Simulation summary

- F1 Mg2 Sb5 Sr5 (Cmcm, No. 63): r2SCAN+rVV10 states at Fermi level with spin-orbit coupling 0.06 per eV per atom
- KZnBr3·2H2O (P2_1/c, No. 14): r2SCAN meta-GGA distance to the next valence band 0.00 eV
- Al1 Ga2 Sb3 (I-4m2, No. 119), silicon-on-aluminum substitution, in the growth that favours it most: r2SCAN+rVV10 with HSE06 band edges formation energy with Fermi level at valence band top (charge +1) 0.24 eV, formation energy with Fermi level at valence band top (charge 0) 1.31 eV, formation energy with Fermi level at valence band top (charge -1) 2.56 eV, formation energy with Fermi level at valence band top (charge -2) 4.38 eV
- As3 Ga6 P2 Sb1 (P-4m2, No. 115), +1% biaxial strain in the (001) plane: HSE06 hybrid DFT lowest optical phonon at the zone centre (negative if imaginary) 52.42 cm⁻¹
- CdI2-type PdTe2(0001)/orthorhombic perovskite YScO3(110) interface: r2SCAN+rVV10 shortest distance across 2.06 Å, interface dipole 1.57 eV
- TlGaPaCl6 (P-31c): r2SCAN+rVV10 mean Bader basin volume (Tl) 33.1 Å³, mean Bader basin volume (Ga) 24.0 Å³, mean Bader basin volume (Pa) 19.8 Å³, mean Bader basin volume (Cl) 35.1 Å³
- Cs2Co(SO4)2·6H2O Tutton's salt: HSE06 hybrid DFT calculated least direct gap 5.13 eV
- Ti2W (P21/m), (010) surface, 8.9 Å film: r2SCAN+SOC density of states within about 0.2 eV of the Fermi level 1.178 states/eV per atom
- TlCdCo2Cl8 (P-1): HSE06 hybrid DFT sizes of the largest moments within atomic spheres (Co) 2.72 μB, sizes of the largest moments within atomic spheres (Cl) 0.20 μB
- Cd2 Hg2 K1 Sb3 (R-3m, No. 166): r2SCAN meta-GGA calculated band gap 0.00 eV
- Cr1 F6 In1 V1 (P312, No. 149): HSE06 hybrid DFT calculated least direct gap 2.44 eV
- C1 N2 O1 Sn2 (Pccn, No. 56), nitrogen-on-tin antisite defect: r2SCAN with HSE06 band edges transition level above valence band (0/-1) 0.01 eV, transition level below conduction band (0/-1) 1.98 eV
- B2 Ga1 Ni5 (Immm, No. 71): r2SCAN meta-GGA mean Bader charge (Ni) 0.01 e, mean Bader charge (Ga) 0.36 e, mean Bader charge (B) -0.20 e
- tetragonal ZnSiAs2(110)/cubic GaAs(110) interface: r2SCAN+rVV10 with HSE06 band edges valence offset (film less substrate) -0.164 eV, conduction offset (film less substrate) 0.224 eV
- Ag3 Br2 F6 Os1 (C2/m, No. 12): r2SCAN meta-GGA electron mass (at 14° from [101]) 29 m_e
- Ge3 Si2 Y3 (Fdd2, No. 43): r2SCAN meta-GGA resistivity times mean free path 30.2 10⁻¹⁶ Ω m², resistivity times mean free path, along the best axis 20.5 10⁻¹⁶ Ω m², resistivity times mean free path, along the worst axis 46.2 10⁻¹⁶ Ω m², spin polarisation of the current, negative for the minority spin 0.00 %
- Bi1 S4 Tl2 Y1 (P2/m, No. 10): r2SCAN+rVV10 mean Bader basin volume (Tl) 29.5 Å³, mean Bader basin volume (Y) 14.7 Å³, mean Bader basin volume (Bi) 21.7 Å³, mean Bader basin volume (S) 28.7 Å³
- Cl6 Cu1 Na1 Rb2 (Fm-3m, No. 225): r2SCAN+rVV10 mean field temperature 51 K, Curie Weiss temperature -154 K, magnon bandwidth 27 meV, fastest magnon speed 20 km/s
- Lu1 O6 Sb1 Zn2 (C2/m, No. 12): PBE0 onset of strong absorption (10 per μm) 5.678 eV, reflectance at 589 nm 9.727 %, refractive index at 589 nm 1.907, extinction coefficient at 589 nm 0.000, refractive index at 193 nm 2.209, extinction coefficient at 193 nm 0.233
- Au4 Cu1 In2 La1 (R-3m, No. 166): r2SCAN meta-GGA plasma frequency 5.29 eV, rms Fermi velocity 8.16 ×10⁵ m/s, resistivity times mean free path 14.8 ×10⁻¹⁶ Ω m², lowest plasma frequency 3.26 eV, highest plasma frequency 6.06 eV, resistivity times mean free path along best axis 11.6 ×10⁻¹⁶ Ω m²
- Cu4 Sc2 Si4 Y1 (Immm, No. 71): r2SCAN meta-GGA volume 15.5 Å³ per atom
- CuAg2C3N3SeS2 (Cm): r2SCAN meta-GGA mean electronic relative permittivity 3.744, long-wavelength refractive index (mean over directions) 1.935
- sanbornite (BaSi2O5), iron-on-silicon substitution: r2SCAN with HSE06 band edges (remark: further charges may be stable) unpaired electrons (charge +1) 3, unpaired electrons (charge 0) 4, unpaired electrons (charge -1) 5, unpaired electrons (charge -2) 4
- Ge2 Ni1 Y1 (Immm, No. 71): r2SCAN meta-GGA permittivity at 633 nm (ε1) 4.3, permittivity at 633 nm (ε2) 19
- Ag2 Ge1 Mg1 Te4 (I-4, No. 82), temperature: 900, carriers: electrons, doping: 19: r2SCAN meta-GGA longitudinal modulus, as AMSET was given it 60 GPa
- BaAg6Zn2 (P4/mmm): r2SCAN meta-GGA absorption of a small sphere in water (400 to 700 nm) 28 μm²/μm³, absorption of a small sphere in water (700 to 1350 nm) 2.9 μm²/μm³
- As2 Se3 (C2/m, No. 12), n-type conduction: r2SCAN + SOC (remark: The undoped crystal's own electrons and holes change the coefficient by 10 μV/K or more up to 10¹⁹ per cm³ at 900 K, and the second set's often at heavier doping and lower temperature too. Those values hang on the gap, and on giving electrons and holes the same relaxation time. r2SCAN usually makes a gap too narrow. HSE06 gives these bands a gap of 1.03 eV) Seebeck coefficient at 300 K (doping 1e+18 per cm³) -442 μV/K, Seebeck coefficient at 300 K (doping 1e+19 per cm³) -247 μV/K, Seebeck coefficient at 300 K (doping 1e+20 per cm³) -84 μV/K, Seebeck coefficient at 300 K (doping 1e+21 per cm³) -37 μV/K
- Mn2PdO6 (C2/m): r2SCAN+U+rVV10 rms displacement at 298 K (O, a) 0.081 Å, rms displacement at 298 K (O, b) 0.069 Å, rms displacement at 298 K (O, c) 0.084 Å
- Zr67Co27Ni6 glass: r2SCAN meta-GGA (remark: a learned potential made the glass) density 7.132 g/cm³, mean coordination 12.37, mean bond length 2.999 Å, formation energy -0.083 eV/atom
- Mg1 N4 Si2 Zn1 (P2_1, No. 4): HSE06 hybrid DFT calculated band gap 5.11 eV
- Fe1 Ge1 Li1 O4 (Imma, No. 74): HSE06 hybrid DFT formation energy -1.85 eV per atom
- Cu3 Sb1 Se4 (I-42m, No. 121): DFT-LDA (remark: doubtful: it includes the strain energy of another functional's geometry) formation energy -0.13 eV per atom [measured: formation enthalpy = -178.6 kJ/mol, or -0.2314 eV/atom (298 K, EMF)]